Calculated properties

Li2Pd4HgPb [R-3m] by DFT-HSE06 => computed bandgap energy 0.0 eV
In2SnO5 [Cmcm] by DFT-HSE06 => computed bandgap energy 2.9 eV
Ba4NiSbO8 [Cmmm] by DFT-HSE06 => computed bandgap energy 1.6 eV
C8H7NO3S [P21/m] by DFT-HSE06 => computed bandgap energy 4.6 eV
Tl2Mg2US6 [C2/m] by DFT-HSE06 => computed bandgap energy 2.1 eV
CdZnSi2As4 [I-4] by r2SCAN+rVV10 => computed bandgap energy 1.4 eV
Tl2CrF5 [P4/mmm] by r2SCAN+U => computed bandgap energy 3.1 eV
FePdNi6 [P4/mmm] by DFT-HSE06 => computed bandgap energy 0.0 eV
Rb2TeF8 [Imm2] by DFT-HSE06 => computed bandgap energy 5.2 eV
TiZn2Si [P4/mmm], biaxially strained by +1% in the (001) plane by DFT-HSE06 => computed bandgap energy 0.0 eV
dicobalt nitride, film with its surfaces parallel to the (100) planes, thickness ≈ 8 Å, Ir substituted for the outermost Co by DFT-r2SCAN => computed bandgap energy 0.0 eV
BaLa5Cr5TiO18 [P3] by r2SCAN+U => computed bandgap energy 2.5 eV
(NH4)2Co[B6O7(OH)6]2·4H2O [P-1] by r2SCAN+U+rVV10 => computed bandgap energy 4.0 eV
Na3BaSr2As2P [Amm2] by r2SCAN+rVV10 => computed bandgap energy 1.6 eV
BeTe [F-43m], start: r²SCAN by GW (G0W0 from r2SCAN) => computed bandgap energy 3.1 eV; vs experiment: band gap 2.8 eV
MgZnCd2S3Se [Cm] by BEEF-vdW => computed bandgap energy 1.5 eV
Mo5Ru [C2/m] by DFT-HSE06 => computed bandgap energy 0.0 eV
lanthanum diarsenide [Cmmm] by vdW-DF2 => computed bandgap energy 0.0 eV
zinc selenide, geometry optimized with r2SCAN by DFT-HSE06 => computed bandgap energy 2.4 eV; vs experiment: band gap 2.7 eV (zincblende, 298 K)
Al(AsF6)F2 [P-1] by DFT-HSE06 => computed bandgap energy 7.9 eV
Zn3(SeH)2Se2 [Fdd2] by DFT-HSE06 => computed bandgap energy 3.0 eV
RuNiCoGa [F-43m] by HISS => computed bandgap energy 0.0 eV
Zr2GeN [P63/mmc] by DFT-r2SCAN => computed bandgap energy 0.0 eV
hexabromodisilane [R-3], pressure: 4 GPa by r2SCANh => computed bandgap energy 5.1 eV